| Crystal | Symmetry | Case | Functional | Remark | Result |
|---|---|---|---|---|---|
| orthorhombic Ca2SnO4 (010) deposited on rhombohedral MoS2 (0001) | - | - | r²SCAN+rVV10 | - | work of interfacial separation 0.600 J m⁻²; closest atomic contact across the interface 3.07 Å; interface dipole -0.821 eV |
| triclinic Fe4Te3Se | P1, triclinic | - | r²SCAN+rVV10 | - | bulk modulus K 23 GPa |
| cubic NiCuIn | F-43m, cubic | - | HSE06 | without LO-TO splitting | highest-frequency Γ mode without LO–TO splitting 212 cm^-1 |
| orthorhombic Sb2O2(SO4) | P21212, orthorhombic | n-type conduction | r²SCAN + SOC | - | maximum power factor divided by relaxation time at 300 K 14 ×10¹⁰ W/(m K² s); maximum power factor divided by relaxation time at 600 K 31 ×10¹⁰ W/(m K² s); maximum power factor divided by relaxation time at 900 K 42 ×10¹⁰ W/(m K² s) |
| triclinic Lu5GaS9 | P-1, triclinic | lutetium vacancy defect, site 2i at 0.25 0.49 0.01, in the growth that favours it most | r²SCAN with HSE06 band edges | further charges may be stable | defect formation energy E^f for a mid-gap Fermi level 2.21 eV |
| triclinic La2Ti3O9 | P-1, triclinic | - | r2SCAN | - | average Bader charge of La 2.24 e; average Bader charge of Ti 2.28 e; average Bader charge of O -1.26 e |
| ZnBeS2 | Pna21 | holes | r²SCAN + SOC | - | thermopower S with 1e+18 carriers/cm³ at 600 K 657 uV/K; thermopower S with 1e+19 carriers/cm³ at 600 K 460 uV/K; thermopower S with 1e+20 carriers/cm³ at 600 K 268 uV/K; thermopower S with 1e+21 carriers/cm³ at 600 K 114 uV/K |
| monoclinic CaAu3Ga3 | P21/m, monoclinic | - | r2SCAN | - | Fermi-level DOS including spin-orbit effects 0.36 per eV per atom |
| La3GeTe2 | Immm | - | r²SCAN+rVV10 | - | modulus of elasticity in shear 33.6 GPa; E 84.8 GPa; Poisson coefficient 0.26; ρ 6.27 g/cm3; modulus of hydrostatic compression 59.5 GPa; A^U 1.8 |
| rhombohedral CdGa4P4S | R3m, rhombohedral | - | r2SCAN | - | Cd 4d orbital occupancy per atom 10; DOS-weighted average of E − E_VBM over occupied Cd 4d states -8.37 eV; Ga 4s orbital occupancy per atom 1.0; DOS-weighted average of E − E_VBM over occupied Ga 4s states -7.17 eV; Ga 4p orbital occupancy per atom 1.8; P 3p orbital occupancy per atom 3.8 |
| monoclinic RbKFe2I8 | C2/m, monoclinic | - | r²SCAN+U+rVV10 | - | asymptotic Curie temperature -95 K |
| orthorhombic Ca4Au3In | Pmmm, orthorhombic | - | r2SCAN | - | closest Ca–Au contact distance 3.06 Å; closest Ca–In contact distance 3.18 Å |